Simulation summary

Compound; Functional; Separation work [J/m2]; Work of adhesion (capped at twice the metal surface energy) [J/m2]; Young–Dupré contact angle [deg]; Interfacial distance [Å]
film of Ba (110) on Ta2C (01−11) (anti-CdI2 type); r²SCAN+rVV10; 1.67; 0.80; 0; 2.79